Calculated properties

* orthorhombic Ga5AlCu2La2 (No. 38): PBEsol unit-cell volume 373.6 Å³, number of formula units Z 2, volume per atom 18.68 Å³
* Mo2ReSe6 (Cm): r2SCAN+D3(BJ) unit-cell volume 367.2 Å³, number of atoms in the cell 18
* cubic Zn3MnSr (No. 221): HSE06 (remark: not the ground state) unit-cell volume (5 atoms) 124.1 Å³
* orthorhombic CuRbS (No. 63): r2SCAN+D4 unit-cell volume 393.5 Å³, number of formula units Z 4